At the r²SCAN level, tetragonal Y<sub>4</sub>Ni<sub>3</sub>Ga<sub>16</sub> [P4/mmm] shows a partial DOS of Y 4d states at E<sub>F</sub> per eV and Y atom of 0.32, a partial DOS of Ni 3d states at E<sub>F</sub> per eV and Ni atom of 0.41, a partial DOS of Ga 4s states at E<sub>F</sub> per eV and Ga atom of 0.079 and a partial DOS of Ga 4p states at E<sub>F</sub> per eV and Ga atom of 0.17.
At the r²SCAN level, rhombohedral Ca<sub>4</sub>Zr<sub>3</sub>TaN<sub>8</sub> [R-3m] shows a partial DOS of Ca 3d states at E<sub>F</sub> per eV and Ca atom of 0.15, a partial DOS of Zr 4d states at E<sub>F</sub> per eV and Zr atom of 0.22, a partial DOS of Ta 5d states at E<sub>F</sub> per eV and Ta atom of 0.39 and a partial DOS of N 2p states at E<sub>F</sub> per eV and N atom of 0.046.
At the r²SCAN level, tetragonal La<sub>6</sub>RhZn [I4/mmm] shows a partial DOS of La 5d states at E<sub>F</sub> per eV and La atom of 0.84, a partial DOS of La 4f states at E<sub>F</sub> per eV and La atom of 0.10, a partial DOS of Rh 4d states at E<sub>F</sub> per eV and Rh atom of 0.47 and a partial DOS of Zn 3d states at E<sub>F</sub> per eV and Zn atom of 0.010.
According to r²SCAN, tetragonal Zr<sub>5</sub>Fe<sub>4</sub>Ag [P4/mmm] has a partial DOS of Zr 4d states at E<sub>F</sub> per eV and Zr atom of 0.48, a partial DOS of Fe 3d states at E<sub>F</sub> per eV and Fe atom of 0.45 and a partial DOS of Ag 4d states at E<sub>F</sub> per eV and Ag atom of 0.053.
At the r²SCAN level, monoclinic V<sub>10</sub>Mn [C2/m] shows a partial DOS of V 3d states at E<sub>F</sub> per eV and V atom of 1.16 and a partial DOS of Mn 3d states at E<sub>F</sub> per eV and Mn atom of 0.59.
At the r²SCAN level, orthorhombic PdTi<sub>6</sub>N<sub>4</sub> [Cmcm] shows a partial DOS of Pd 4d states at E<sub>F</sub> per eV and Pd atom of 0.24, a partial DOS of Ti 3d states at E<sub>F</sub> per eV and Ti atom of 0.65 and a partial DOS of N 2p states at E<sub>F</sub> per eV and N atom of 0.064.
According to r2SCAN+U+rVV10, trigonal Rb<sub>3</sub>Cu<sub>2</sub>VCl<sub>9</sub> [P-3m1] has a partial DOS of Cu 3d states at E<sub>F</sub> per eV and Cu atom of 0.75, a partial DOS of V 3d states at E<sub>F</sub> per eV and V atom of 0.066 and a partial DOS of Cl 3p states at E<sub>F</sub> per eV and Cl atom of 0.092.
According to r²SCAN, ThNiSi [I41md] has a partial DOS of Th 6d states at E<sub>F</sub> per eV and Th atom of 0.93, a partial DOS of Th 5f states at E<sub>F</sub> per eV and Th atom of 0.24, a partial DOS of Ni 3d states at E<sub>F</sub> per eV and Ni atom of 0.46 and a partial DOS of Si 3p states at E<sub>F</sub> per eV and Si atom of 0.41.
At the r2SCAN+U level, rhombohedral AgMn<sub>3</sub>(CO<sub>3</sub>)<sub>4</sub> [R32] shows a partial DOS of Ag 4d states at E<sub>F</sub> per eV and Ag atom of 0.28, a partial DOS of Mn 3d states at E<sub>F</sub> per eV and Mn atom of 0.72, a partial DOS of C 2p states at E<sub>F</sub> per eV and C atom of 0.018 and a partial DOS of O 2p states at E<sub>F</sub> per eV and O atom of 0.24.
At the r²SCAN level, orthorhombic LaPd<sub>2</sub>Sn [Pnma] shows a partial DOS of La 5d states at E<sub>F</sub> per eV and La atom of 0.44, a partial DOS of La 4f states at E<sub>F</sub> per eV and La atom of 0.040, a partial DOS of Pd 4d states at E<sub>F</sub> per eV and Pd atom of 0.13, a partial DOS of Sn 5s states at E<sub>F</sub> per eV and Sn atom of 0.015 and a partial DOS of Sn 5p states at E<sub>F</sub> per eV and Sn atom of 0.33.
At the r²SCAN level, SrRhPtGe2 [I-4m2] shows a partial DOS of Sr 4d states at E<sub>F</sub> per eV and Sr atom of 0.42, a partial DOS of Rh 4d states at E<sub>F</sub> per eV and Rh atom of 1.21, a partial DOS of Pt 5d states at E<sub>F</sub> per eV and Pt atom of 0.59, a partial DOS of Ge 4s states at E<sub>F</sub> per eV and Ge atom of 0.034 and a partial DOS of Ge 4p states at E<sub>F</sub> per eV and Ge atom of 0.45.
According to r2SCAN+rVV10, monoclinic La<sub>2</sub>YHfAs<sub>4</sub> [P2/m] has a partial DOS of La 5d states at E<sub>F</sub> per eV and La atom of 0.32, a partial DOS of La 4f states at E<sub>F</sub> per eV and La atom of 0.065, a partial DOS of Y 4d states at E<sub>F</sub> per eV and Y atom of 0.24, a partial DOS of Hf 5d states at E<sub>F</sub> per eV and Hf atom of 0.48, a partial DOS of As 4s states at E<sub>F</sub> per eV and As atom of 0.002 and a partial DOS of As 4p states at E<sub>F</sub> per eV and As atom of 0.076.
At the r2SCAN+rVV10 level, monoclinic Zr<sub>2</sub>Te<sub>3</sub> [C2/m] shows a partial DOS of Zr 4d states at E<sub>F</sub> per eV and Zr atom of 0.99, a partial DOS of Te 5s states at E<sub>F</sub> per eV and Te atom of 0.009 and a partial DOS of Te 5p states at E<sub>F</sub> per eV and Te atom of 0.11.
According to r²SCAN, monoclinic Sc<sub>4</sub>FeAl [C2/c] has a partial DOS of Sc 3d states at E<sub>F</sub> per eV and Sc atom of 0.86, a partial DOS of Fe 3d states at E<sub>F</sub> per eV and Fe atom of 0.58 and a partial DOS of Al 3p states at E<sub>F</sub> per eV and Al atom of 0.50.
According to r²SCAN, tetragonal Ni<sub>4</sub>Zn [I4/m] has a partial DOS of Ni 3d states at E<sub>F</sub> per eV and Ni atom of 0.88 and a partial DOS of Zn 3d states at E<sub>F</sub> per eV and Zn atom of 0.014.
According to r²SCAN, Ni4RhPt [P4/mmm] has a partial DOS of Ni 3d states at E<sub>F</sub> per eV and Ni atom of 1.25, a partial DOS of Rh 4d states at E<sub>F</sub> per eV and Rh atom of 0.82 and a partial DOS of Pt 5d states at E<sub>F</sub> per eV and Pt atom of 0.74.